Q: What does r²SCAN with HSE06 band edges give for V(Ga) in ordered AgCd0.5Zn1.5GaS4 (P1) (lattice site 1a (0.49 0.34 1.0), growth environment most favourable for its incorporation)?
A: The E_form (E_F at midgap) is 2.29 eV.

Task: estimate the r²SCAN with HSE06 band edges result for Si(Ga) in ordered Ga0.75Al0.25P (P-43m) (in the growth limit that most favours this defect) (remark: further charges may be stable).
Answer: formation energy in the +1 charge state with the Fermi level at the valence band maximum -0.98 eV, formation energy in the 0 charge state with the Fermi level at the valence band maximum 1.27 eV and formation energy in the -1 charge state with the Fermi level at the valence band maximum 3.93 eV

Q: What does r²SCAN+U+rVV10 give for HgNiCl5 (C2/c)?
A: The energy offset ΔE to the next same-spin valence band is 0.02 eV.

Task: estimate the PBEsol result for BaCo2Si2 (I4/mmm).
Answer: minimum optical phonon frequency ω_min at the Γ point (imaginary modes negative) 119.5 1/cm

Q: What does r²SCAN+rVV10 give for Cu2CrS4 (I-42m)?
A: The modulus of rigidity is 21.9 GPa, the modulus of elasticity is 54.4 GPa, the Poisson's ratio is 0.24, the mass density is 3.77 g/cm^3, the bulk modulus (K) is 28.3 GPa and the Ranganathan–Ostoja-Starzewski anisotropy index is 2.3.

Q: What does r2SCAN give for Er2O2(CN2) (P-3m1)?
A: The formation energy per atom is -2.46 eV per atom.

Q: What does r²SCAN+U give for ZrV2F8 (C2/m)?
A: The ΔE_hull is 60 meV atom⁻¹ and the mass density is 3.93 g/cm^3.

Q: What does HSE06 give for Sr2ZnSe3 (Pnma)?
A: The theoretical direct band gap is 2.89 eV and the theoretical band-gap energy (incl. SOC) is 2.80 eV.

Task: estimate the r²SCAN+rVV10 with HSE06 band edges result for a film of NaF(100) on Na2HgO2(110).
Answer: VBO (NaF relative to Na2HgO2) -3.11 eV and CBO (NaF relative to Na2HgO2) 2.94 eV

Task: estimate the PET-OMat-S (machine-learned potential) result for BaMnGe (P4/nmm).
Answer: minimum optical phonon frequency ω_min at the Γ point (imaginary modes negative) 52.27 1/cm

Task: estimate the HSE06 result for indium(I) tetraiodoindate(III) (InI2) (Pnna).
Answer: electronic dielectric constant 4.79, refractive index 2.19, Δn 0.091, R (below E_g) 0.139 and electronic dipole polarizability 16.9 Å³ per formula unit

Q: What does r²SCAN shifted to the HSE06 gap give for MnAl2SeS3 (P1)?
A: The zero-frequency electronic refractive index is 2.18, the electronic dielectric constant is 4.75, the n at 589 nm is 2.26, the long-wavelength birefringence is 0.025, the refractive-index anisotropy at 589 nm is 0.028 and the Abbe number is 21.